Computed values

Pr3IrTe4 (space group Cc) by r2SCAN+rVV10 -> unit-cell volume (32 atoms) 919.7 Å³
MgGa2As2Se4 (space group R-3m) by r2SCAN+rVV10 -> unit cell volume (hexagonal axes) 645.0 Å³, number of atoms in the cell 27, volume per atom 23.89 Å³
Cd2Ni3Si (space group R-3m) by DFT (LDA) -> cell volume V (hexagonal axes, Z = 3) 233.8 Å³, volume per atom 12.99 Å³
Cd2SnGeAs2Sb2 (space group P1) by DFT (r2SCAN) -> volume of the unit cell 239.4 Å³, number of formula units Z 1
Sc2In8O11 (space group I4/m) by DFT (r2SCAN) -> unit cell volume (Z = 2) 744.2 Å³, volume per atom 17.72 Å³
In5BP4Sb2 (space group Pm) by PET-OMAD-S (machine-learned potential) -> cell volume 303.3 Å³, number of atoms in the cell 12, volume per atom 25.27 Å³
Sn (space group Pm-3m) by DFT (PBE) -> unit cell volume (1 atom) 29.23 Å³
Zn3InGaO6 (space group R3m) by DFT (PBE) -> unit cell volume (hexagonal axes, Z = 3) 406.0 Å³, volume per atom 12.30 Å³
Hf5ZrN6 (space group P-6m2) by DFT (PBEsol) -> cell volume (12 atoms) 138.1 Å³
Zr2Sn3S4Se6 (space group P3m1) by BEEF-vdW -> cell volume V (15 atoms) 412.1 Å³
Zn5Se2Te3 (space group I-4m2) by DFT (PBE) -> unit cell volume 540.9 Å³, number of formula units Z 2
SnSi2CGe2 (space group Imm2) by DFT (PBE) -> unit cell volume (12 atoms) 237.4 Å³, volume per atom 19.79 Å³
CrB-type YSi (space group Cmcm) by hybrid DFT (HSE06) -> conventional cell volume (Z = 4) 172.2 Å³
BaPd2BiAs (space group P4mm) by SevenNet-0 (machine-learned potential) (remark: doubtful: it relaxed to a cell whose proportions differ from the given one's by over 8%) -> unit cell volume 131.2 Å³, number of atoms in the cell 5
SnSe2 (space group P21) by DFT (PBEsol) -> unit cell volume 376.1 Å³, number of formula units Z 4
Hf2SnV2Te10 (space group P-3m1) by rVV10 -> volume of the conventional unit cell (Z = 1) 449.9 Å³
Pb2TiHfO6 (space group P4/mmm) by PET-MAD-S 1.6 (machine-learned potential) -> cell volume 131.8 Å³, number of atoms in the cell 10
Y3Si4 (space group Cmcm) by DFT (r2SCAN) -> volume of the unit cell 576.2 Å³, number of formula units Z 4, volume per atom 20.58 Å³
SrZn3 (space group R-3m) by PET-OMat-S (machine-learned potential) -> cell volume (hexagonal axes, Z = 3) 280.8 Å³
LiMg2Zn3Be3ScSe10 (space group Pm) by DFT (r2SCAN) -> volume of the unit cell 422.6 Å³, number of formula units Z 1
SrAgSeBr (space group P4/nmm) by PET-MAD-S 1.6 (machine-learned potential) -> cell volume V 209.6 Å³, number of formula units Z 2
Mg3Ni7B2 (space group R-3m) by DFT (r2SCAN) -> volume of the conventional unit cell (hexagonal axes) 418.3 Å³, number of atoms in the cell 36
BaPbTeSe (space group R3m) by PET-OMAD-S (machine-learned potential) -> unit cell volume (hexagonal axes, Z = 3) 416.8 Å³
CaCu2Sn2 (space group C2/m) by HSE12s -> cell volume 216.4 Å³, number of formula units Z 2
BaPdAgSb2 (space group P4/nmm) by DFT (r2SCAN) -> cell volume (10 atoms) 257.0 Å³, volume per atom 25.70 Å³
Pt2PbSi2 (space group P63/mmc) by hybrid DFT (HSE06) -> unit-cell volume 183.5 Å³, number of atoms in the cell 10, volume per atom 18.35 Å³
In3AlN4 (space group R3m) by SOGGA -> volume of the unit cell (hexagonal axes) 338.8 Å³, number of formula units Z 3, volume per atom 14.12 Å³
PdGe (space group F-43m) by optB88-vdW -> unit cell volume (Z = 4) 182.2 Å³, volume per atom 22.77 Å³
Cs2LiCrF6 (space group P-3m1) by PBE+U -> volume of the conventional unit cell (10 atoms) 182.0 Å³, volume per atom 18.20 Å³
VF4 (space group Cmce) by r2SCAN+U+rVV10 -> unit-cell volume (20 atoms) 238.0 Å³
AcGaF6 (space group R-3m) by hybrid DFT (HSE06) -> unit cell volume (hexagonal axes) 309.1 Å³, number of formula units Z 3
ScHf3N (space group Pm-3m) by DFT (r2SCAN) -> conventional cell volume 91.80 Å³, number of formula units Z 1, volume per atom 18.36 Å³